At the r2SCAN+U level, Ba4MnO12Sn3 in Im-3m (evaluated at temperature T = 600 K) shows a frequency below which heat is carried (50%) of 66 cm-1 and a frequency below which heat is carried (90%) of 230 cm-1.